Calculated properties

According to r²SCAN, Sc₂Si₂Se (P-6m2, No. 187) has a shear modulus of 42 GPa and a Young's modulus of 109 GPa.
According to r²SCAN, Zr4Ni (I4/mmm) has a shear modulus of 39.3 GPa, a Young's modulus of 105 GPa, a Poisson ratio of 0.33, a density of 6.91 g/cm³, a hydrostatic bulk modulus of 105 GPa and a universal anisotropy index of 0.54.
According to r²SCAN, V₃N (C222₁, No. 20) has a shear modulus of 100 GPa and a Young's modulus of 263 GPa.
According to r²SCAN, V4AuAlC2 (P-6m2) has a shear modulus of 117 GPa, a Young's modulus of 293 GPa, a Poisson ratio of 0.25, a density of 7.74 g/cm³, a hydrostatic bulk modulus of 197 GPa and a universal anisotropy index of 0.04.
At the r²SCAN level, Mg8Sn (I4/mmm) shows a shear modulus of 21.7 GPa, a Young's modulus of 55.6 GPa, a Poisson ratio of 0.28, a density of 2.56 g/cm³, a hydrostatic bulk modulus of 42.3 GPa and a universal anisotropy index of 0.09.
According to r²SCAN, Ti₂AuAl₂ (P4/mbm, No. 127) has a shear modulus of 85.2 GPa, a Young's modulus of 209 GPa, a Poisson ratio of 0.22, a density of 6.93 g/cm³, a hydrostatic bulk modulus of 124 GPa and a universal anisotropy index of 0.29.
At the r²SCAN level, TiMoAs4 (Cm) shows a shear modulus of 95.5 GPa, a Young's modulus of 229 GPa, a Poisson ratio of 0.20, a density of 7.11 g/cm³, a hydrostatic bulk modulus of 127 GPa and a universal anisotropy index of 0.24.
According to r²SCAN, KSrP (Pnma, No. 62) has a shear modulus of 14 GPa and a Young's modulus of 36 GPa.
At the r²SCAN level, TiCuAs₂ (P4/nmm, No. 129) shows a shear modulus of 50.4 GPa, a Young's modulus of 132 GPa, a Poisson ratio of 0.31, a density of 6.97 g/cm³, a hydrostatic bulk modulus of 115 GPa and a universal anisotropy index of 0.07.
According to r²SCAN, Sr₄Mg₃Ir₂ (C2/m, No. 12) has a shear modulus of 16.6 GPa, a Young's modulus of 41.9 GPa, a Poisson ratio of 0.26, a density of 4.95 g/cm³, a hydrostatic bulk modulus of 28.0 GPa and a universal anisotropy index of 0.68.
At the r2SCAN+rVV10 level, alpha-Sn (spin-paired calculation) shows a shear modulus of 25.7 GPa and a Young's modulus of 64.9 GPa. In the lab, Sn (tetragonal, I41/amd) shows a Young's modulus of 49.9 GPa. In the lab, Sn (β, I41/amd) shows a shear modulus of 18.4 GPa (293 K).
At the r²SCAN level, Mg₂GaSbO₆ (R3, No. 146) shows a shear modulus of 92 GPa and a Young's modulus of 234 GPa.